Calculations on LiPF4 (P-43m) with rSCAN yield a cell volume (6 atoms) of 78.45 Å³.
Calculations on C11b molybdenum disilicide with r2SCAN+rVV10 yield a cell volume (Z = 2) of 79.80 Å³ and a volume per atom of 13.30 Å³.
Calculations on Rb2AgCdF6 (No. 139) with DFT (r2SCAN) yield a cell volume of 343.6 Å³ and a number of formula units Z of 2.
Calculations on tetragonal diplatinum silicide with DFT (PBEsol) yield a cell volume of 91.78 Å³ and a number of formula units Z of 2.
With hybrid DFT (HSE06), we obtain for titanium dioxide (No. 227) a cell volume of 574.2 Å³ and a number of atoms in the cell of 24.
Calculations on ScAlWO6 (No. 163) with DFT (PBEsol) yield a cell volume of 186.9 Å³ and a number of formula units Z of 2.
With r2SCAN+rVV10, we obtain for Sc6SnTe4S (No. 12) a cell volume of 573.0 Å³ and a number of atoms in the cell of 24.
Calculations on AlBiO3 (R-3) with r2SCAN+D4 yield a cell volume (hexagonal axes) of 426.4 Å³ and a number of atoms in the cell of 30.
Calculations on ScPd6Bi (P4/mmm) with DFT (r2SCAN) yield a cell volume (8 atoms) of 131.9 Å³ and a volume per atom of 16.49 Å³.
With SevenNet-0 (machine-learned potential), we obtain for CsTmO2 (R-3m) a cell volume (hexagonal axes, Z = 3) of 218.0 Å³.
Calculations on HfSc2Ru3 (No. 123) with DFT (r2SCAN) yield a cell volume of 98.78 Å³ and a number of atoms in the cell of 6.
With DFT (PBE), we obtain for RbK3I4 (Pm-3m) a cell volume (8 atoms) of 385.6 Å³ and a volume per atom of 48.20 Å³.
Calculations on CsCl-type cesium bromide with optB88-vdW yield a cell volume of 78.36 Å³ and a number of formula units Z of 1.
Calculations on K4Ge(P2S6)2 (C2/c) with DFT (r2SCAN) yield a cell volume of 2245 Å³ and a number of atoms in the cell of 84.
With SevenNet-l3i5 (machine-learned potential), we obtain for Mn3Fe5 (No. 155) (remark: doubtful: it relaxed to a cell whose proportions differ from the given one's by over 8%) a cell volume (hexagonal axes, Z = 3) of 272.4 Å³.
Calculations on LiY4RhSi4 (No. 11) with DFT (r2SCAN) yield a cell volume of 400.2 Å³ and a number of atoms in the cell of 20.
Calculations on Al4GeO8 (No. 12) with DFT (r2SCAN) yield a cell volume (26 atoms) of 256.9 Å³.
With SevenNet-0 (machine-learned potential), we obtain for In2Si2O7 (P21/m) a cell volume (22 atoms) of 269.8 Å³ and a volume per atom of 12.26 Å³.
With r2SCAN+D4, we obtain for CsCl-type LuPd a cell volume of 39.58 Å³ and a number of formula units Z of 1.
With r2SCAN+rVV10, we obtain for face-centered cubic gold a cell volume of 69.38 Å³ and a number of atoms in the cell of 4.
With DFT (r2SCAN), we obtain for Li7Ag32AuF40 (No. 75) a cell volume (Z = 1) of 1048 Å³ and a volume per atom of 13.10 Å³.
With MACE-MPA-0 (machine-learned potential), we obtain for Y2NiZnC (No. 123) a cell volume (Z = 1) of 91.04 Å³.
With DFT (r2SCAN), we obtain for CoPdAs (No. 216) (remark: doubtful: a missing or small moment may come from starting with too little spin, or none) a cell volume (Z = 4) of 177.0 Å³ and a volume per atom of 14.75 Å³.
With PET-OMat-S (machine-learned potential), we obtain for TaRuRhAl (No. 99) a cell volume of 59.35 Å³ and a number of formula units Z of 1.
With MACE-MPA-0 (machine-learned potential), we obtain for HfMo2N3 (P-3m1) a cell volume of 129.5 Å³ and a number of atoms in the cell of 12.
With DFT (r2SCAN), we obtain for Ba3(O2)4 (No. 12) a cell volume of 375.3 Å³ and a number of atoms in the cell of 22.
With r2SCAN+rVV10, we obtain for CoMn3B2 (Fmm2) a cell volume (Z = 4) of 219.4 Å³.
Calculations on IrNiCu5 (Cm) with MACE-MPA-0 (machine-learned potential) yield a cell volume of 171.5 Å³ and a number of atoms in the cell of 14.
With PET-MAD-S 1.6 (machine-learned potential), we obtain for LaZnGa (No. 44) a cell volume (12 atoms) of 272.1 Å³.
With r2SCAN+rVV10, we obtain for Zr2WO6F2 (No. 35) a cell volume (Z = 2) of 287.8 Å³.
With DFT (r2SCAN), we obtain for SnCSi (No. 156) a cell volume (6 atoms) of 105.9 Å³.
With DFT (r2SCAN), we obtain for Zr5HgCdPbB8 (No. 156) a cell volume (16 atoms) of 217.4 Å³.